Calculations on double perovskite Ca₂GaO₆Ta with r2SCAN yield a K/G of 1.90, a speed of sound (longitudinal) of 7.13 km/s, a transverse sound velocity of 3.97 km/s, an average speed of sound of 4.42 km/s, a Debye temperature θD of 583 K and a minimum lattice thermal conductivity of 1.6 W/mK.